{"compound": "Sr2Pd6GaGe", "space_group": "C2/m", "method": "r2SCAN meta-GGA", "orbital-resolved DOS at EF for Sr 4d (eV⁻¹ per Sr atom)": 0.17, "orbital-resolved DOS at EF for Pd 4d (eV⁻¹ per Pd atom)": 0.17, "orbital-resolved DOS at EF for Ga 4s (eV⁻¹ per Ga atom)": 0.031, "orbital-resolved DOS at EF for Ga 4p (eV⁻¹ per Ga atom)": 0.43, "orbital-resolved DOS at EF for Ge 4s (eV⁻¹ per Ge atom)": 0.034, "orbital-resolved DOS at EF for Ge 4p (eV⁻¹ per Ge atom)": 0.51}
{"compound": "Sr2Mg2Pt", "space_group": "C2/c", "method": "r2SCAN meta-GGA", "orbital-resolved DOS at EF for Sr 4d (eV⁻¹ per Sr atom)": 0.80, "orbital-resolved DOS at EF for Pt 5d (eV⁻¹ per Pt atom)": 0.16}
{"compound": "Y6Mg23", "space_group": "Fm-3m", "method": "r2SCAN meta-GGA", "orbital-resolved DOS at EF for Y 4d (eV⁻¹ per Y atom)": 1.43}
{"compound": "YRuCuSi2", "space_group": "I-4m2", "method": "r2SCAN meta-GGA", "orbital-resolved DOS at EF for Y 4d (eV⁻¹ per Y atom)": 0.43, "orbital-resolved DOS at EF for Ru 4d (eV⁻¹ per Ru atom)": 0.87, "orbital-resolved DOS at EF for Cu 3d (eV⁻¹ per Cu atom)": 0.18, "orbital-resolved DOS at EF for Si 3p (eV⁻¹ per Si atom)": 0.23}
{"compound": "MnNi7", "space_group": "Fm-3m", "method": "r2SCAN meta-GGA", "orbital-resolved DOS at EF for Mn 3d (eV⁻¹ per Mn atom)": 0.22, "orbital-resolved DOS at EF for Ni 3d (eV⁻¹ per Ni atom)": 0.92}
{"compound": "MnCoPt2", "space_group": "P4/mmm", "method": "r2SCAN meta-GGA", "orbital-resolved DOS at EF for Mn 3d (eV⁻¹ per Mn atom)": 0.26, "orbital-resolved DOS at EF for Co 3d (eV⁻¹ per Co atom)": 0.43, "orbital-resolved DOS at EF for Pt 5d (eV⁻¹ per Pt atom)": 0.20}
{"compound": "VCuZn3", "space_group": "C2/m", "method": "r2SCAN meta-GGA", "orbital-resolved DOS at EF for V 3d (eV⁻¹ per V atom)": 0.93, "orbital-resolved DOS at EF for Cu 3d (eV⁻¹ per Cu atom)": 0.095, "orbital-resolved DOS at EF for Zn 3d (eV⁻¹ per Zn atom)": 0.010}
{"compound": "Mg5In3", "space_group": "Fmmm", "method": "r2SCAN meta-GGA", "orbital-resolved DOS at EF for In 5s (eV⁻¹ per In atom)": 0.082, "orbital-resolved DOS at EF for In 5p (eV⁻¹ per In atom)": 0.47}
{"compound": "Hf3Ni2Pt2As4", "space_group": "Pm", "method": "r2SCAN meta-GGA", "orbital-resolved DOS at EF for Hf 5d (eV⁻¹ per Hf atom)": 0.32, "orbital-resolved DOS at EF for Ni 3d (eV⁻¹ per Ni atom)": 0.36, "orbital-resolved DOS at EF for Pt 5d (eV⁻¹ per Pt atom)": 0.12, "orbital-resolved DOS at EF for As 4s (eV⁻¹ per As atom)": 0.012, "orbital-resolved DOS at EF for As 4p (eV⁻¹ per As atom)": 0.11}
{"compound": "Heusler Pd2ZrIn", "method": "r2SCAN meta-GGA", "orbital-resolved DOS at EF for Pd 4d (eV⁻¹ per Pd atom)": 0.36, "orbital-resolved DOS at EF for Zr 4d (eV⁻¹ per Zr atom)": 1.19, "orbital-resolved DOS at EF for In 5s (eV⁻¹ per In atom)": 0.029, "orbital-resolved DOS at EF for In 5p (eV⁻¹ per In atom)": 0.49}
{"compound": "Ba2In6Ge3", "space_group": "P-62m", "method": "r2SCAN meta-GGA", "orbital-resolved DOS at EF for Ba 5d (eV⁻¹ per Ba atom)": 0.40, "orbital-resolved DOS at EF for In 5s (eV⁻¹ per In atom)": 0.17, "orbital-resolved DOS at EF for In 5p (eV⁻¹ per In atom)": 0.25, "orbital-resolved DOS at EF for Ge 4s (eV⁻¹ per Ge atom)": 0.096, "orbital-resolved DOS at EF for Ge 4p (eV⁻¹ per Ge atom)": 0.40}
{"compound": "Ti5Si2As", "space_group": "I4/mcm", "method": "r2SCAN meta-GGA", "orbital-resolved DOS at EF for Ti 3d (eV⁻¹ per Ti atom)": 1.17, "orbital-resolved DOS at EF for Si 3p (eV⁻¹ per Si atom)": 0.14, "orbital-resolved DOS at EF for As 4s (eV⁻¹ per As atom)": 0.012, "orbital-resolved DOS at EF for As 4p (eV⁻¹ per As atom)": 0.060}
{"compound": "TlAmTe2", "space_group": "R-3m", "method": "r2SCAN+rVV10", "orbital-resolved DOS at EF for Tl 6s (eV⁻¹ per Tl atom)": 0.064, "orbital-resolved DOS at EF for Tl 6p (eV⁻¹ per Tl atom)": 0.066, "orbital-resolved DOS at EF for Am 6d (eV⁻¹ per Am atom)": 0.14, "orbital-resolved DOS at EF for Am 5f (eV⁻¹ per Am atom)": 1.59, "orbital-resolved DOS at EF for Te 5s (eV⁻¹ per Te atom)": 0.003, "orbital-resolved DOS at EF for Te 5p (eV⁻¹ per Te atom)": 0.40}
{"compound": "ThTl", "space_group": "Pbcm", "method": "r2SCAN meta-GGA", "orbital-resolved DOS at EF for Th 6d (eV⁻¹ per Th atom)": 0.92, "orbital-resolved DOS at EF for Th 5f (eV⁻¹ per Th atom)": 0.27, "orbital-resolved DOS at EF for Tl 6s (eV⁻¹ per Tl atom)": 0.015, "orbital-resolved DOS at EF for Tl 6p (eV⁻¹ per Tl atom)": 0.38}
{"compound": "SrPdZnSn2", "space_group": "P4/nmm", "method": "r2SCAN meta-GGA", "orbital-resolved DOS at EF for Sr 4d (eV⁻¹ per Sr atom)": 0.28, "orbital-resolved DOS at EF for Pd 4d (eV⁻¹ per Pd atom)": 0.25, "orbital-resolved DOS at EF for Zn 3d (eV⁻¹ per Zn atom)": 0.009, "orbital-resolved DOS at EF for Sn 5s (eV⁻¹ per Sn atom)": 0.069, "orbital-resolved DOS at EF for Sn 5p (eV⁻¹ per Sn atom)": 0.46}
{"compound": "NiSbSe", "space_group": "Pmn2_1", "method": "r2SCAN meta-GGA", "orbital-resolved DOS at EF for Ni 3d (eV⁻¹ per Ni atom)": 0.73, "orbital-resolved DOS at EF for Sb 5s (eV⁻¹ per Sb atom)": 0.11, "orbital-resolved DOS at EF for Sb 5p (eV⁻¹ per Sb atom)": 0.28, "orbital-resolved DOS at EF for Se 4p (eV⁻¹ per Se atom)": 0.34}
{"compound": "Pd8CuAl2", "space_group": "C2/m", "method": "r2SCAN meta-GGA", "orbital-resolved DOS at EF for Pd 4d (eV⁻¹ per Pd atom)": 0.33, "orbital-resolved DOS at EF for Cu 3d (eV⁻¹ per Cu atom)": 0.15, "orbital-resolved DOS at EF for Al 3p (eV⁻¹ per Al atom)": 0.29}
{"compound": "Ca2AgGa12", "space_group": "P4/nbm", "method": "r2SCAN meta-GGA", "orbital-resolved DOS at EF for Ca 3d (eV⁻¹ per Ca atom)": 0.22, "orbital-resolved DOS at EF for Ag 4d (eV⁻¹ per Ag atom)": 0.050, "orbital-resolved DOS at EF for Ga 4s (eV⁻¹ per Ga atom)": 0.048, "orbital-resolved DOS at EF for Ga 4p (eV⁻¹ per Ga atom)": 0.18}
{"compound": "TiMn", "space_group": "Pm-3m", "method": "r2SCAN meta-GGA", "orbital-resolved DOS at EF for Ti 3d (eV⁻¹ per Ti atom)": 0.62, "orbital-resolved DOS at EF for Mn 3d (eV⁻¹ per Mn atom)": 0.84}
{"compound": "Y8C3S", "space_group": "R-3m", "method": "r2SCAN+rVV10", "orbital-resolved DOS at EF for Y 4d (eV⁻¹ per Y atom)": 0.67, "orbital-resolved DOS at EF for C 2p (eV⁻¹ per C atom)": 0.13, "orbital-resolved DOS at EF for S 3p (eV⁻¹ per S atom)": 0.022}
{"compound": "Cu4HgF12", "space_group": "Immm", "method": "r2SCAN meta-GGA", "orbital-resolved DOS at EF for Cu 3d (eV⁻¹ per Cu atom)": 0.26, "orbital-resolved DOS at EF for Hg 5d (eV⁻¹ per Hg atom)": 0.003, "orbital-resolved DOS at EF for F 2p (eV⁻¹ per F atom)": 0.040}
{"compound": "Ba2AuSb2", "space_group": "C2/m", "method": "r2SCAN+rVV10", "orbital-resolved DOS at EF for Ba 5d (eV⁻¹ per Ba atom)": 0.046, "orbital-resolved DOS at EF for Au 5d (eV⁻¹ per Au atom)": 0.010, "orbital-resolved DOS at EF for Sb 5s (eV⁻¹ per Sb atom)": 0.010, "orbital-resolved DOS at EF for Sb 5p (eV⁻¹ per Sb atom)": 0.040}
{"compound": "Fe3Ni2Pt4", "space_group": "C2/m", "method": "r2SCAN meta-GGA", "orbital-resolved DOS at EF for Fe 3d (eV⁻¹ per Fe atom)": 0.56, "orbital-resolved DOS at EF for Ni 3d (eV⁻¹ per Ni atom)": 0.83, "orbital-resolved DOS at EF for Pt 5d (eV⁻¹ per Pt atom)": 0.25}
{"compound": "MgPd3B", "space_group": "P4/mbm", "method": "r2SCAN meta-GGA", "orbital-resolved DOS at EF for Pd 4d (eV⁻¹ per Pd atom)": 0.24, "orbital-resolved DOS at EF for B 2p (eV⁻¹ per B atom)": 0.45}
{"compound": "ordered BaMg0.5Zn1.5Si2", "space_group": "P-4m2", "method": "r2SCAN meta-GGA", "orbital-resolved DOS at EF for Ba 5d (eV⁻¹ per Ba atom)": 0.16, "orbital-resolved DOS at EF for Zn 3d (eV⁻¹ per Zn atom)": 0.014, "orbital-resolved DOS at EF for Si 3p (eV⁻¹ per Si atom)": 0.40}
{"compound": "Pd4CuAl3", "space_group": "P4/mmm", "method": "r2SCAN meta-GGA", "orbital-resolved DOS at EF for Pd 4d (eV⁻¹ per Pd atom)": 0.22, "orbital-resolved DOS at EF for Cu 3d (eV⁻¹ per Cu atom)": 0.10, "orbital-resolved DOS at EF for Al 3p (eV⁻¹ per Al atom)": 0.32}
{"compound": "Sc2RhGe3", "space_group": "Cm", "method": "r2SCAN meta-GGA", "orbital-resolved DOS at EF for Sc 3d (eV⁻¹ per Sc atom)": 0.75, "orbital-resolved DOS at EF for Rh 4d (eV⁻¹ per Rh atom)": 0.42, "orbital-resolved DOS at EF for Ge 4s (eV⁻¹ per Ge atom)": 0.047, "orbital-resolved DOS at EF for Ge 4p (eV⁻¹ per Ge atom)": 0.27}
{"compound": "Y2TiIr4Ge3", "space_group": "P-4m2", "method": "r2SCAN meta-GGA", "orbital-resolved DOS at EF for Y 4d (eV⁻¹ per Y atom)": 0.61, "orbital-resolved DOS at EF for Ti 3d (eV⁻¹ per Ti atom)": 1.05, "orbital-resolved DOS at EF for Ir 5d (eV⁻¹ per Ir atom)": 0.33, "orbital-resolved DOS at EF for Ge 4s (eV⁻¹ per Ge atom)": 0.036, "orbital-resolved DOS at EF for Ge 4p (eV⁻¹ per Ge atom)": 0.31}
{"compound": "Rh2PdIn3", "space_group": "P-3m1", "method": "r2SCAN meta-GGA", "orbital-resolved DOS at EF for Rh 4d (eV⁻¹ per Rh atom)": 0.70, "orbital-resolved DOS at EF for Pd 4d (eV⁻¹ per Pd atom)": 0.28, "orbital-resolved DOS at EF for In 5s (eV⁻¹ per In atom)": 0.032, "orbital-resolved DOS at EF for In 5p (eV⁻¹ per In atom)": 0.26}
{"compound": "Y3CoRu2", "space_group": "P4/mmm", "method": "r2SCAN meta-GGA", "orbital-resolved DOS at EF for Y 4d (eV⁻¹ per Y atom)": 0.33, "orbital-resolved DOS at EF for Co 3d (eV⁻¹ per Co atom)": 0.28, "orbital-resolved DOS at EF for Ru 4d (eV⁻¹ per Ru atom)": 0.45}
{"compound": "Sc2AuZn", "space_group": "P4/mmm", "method": "r2SCAN meta-GGA", "orbital-resolved DOS at EF for Sc 3d (eV⁻¹ per Sc atom)": 0.49, "orbital-resolved DOS at EF for Au 5d (eV⁻¹ per Au atom)": 0.071, "orbital-resolved DOS at EF for Zn 3d (eV⁻¹ per Zn atom)": 0.007}
{"compound": "Zr6CoAs2", "space_group": "P-62m", "method": "r2SCAN meta-GGA", "orbital-resolved DOS at EF for Zr 4d (eV⁻¹ per Zr atom)": 0.88, "orbital-resolved DOS at EF for Co 3d (eV⁻¹ per Co atom)": 0.70, "orbital-resolved DOS at EF for As 4s (eV⁻¹ per As atom)": 0.009, "orbital-resolved DOS at EF for As 4p (eV⁻¹ per As atom)": 0.072}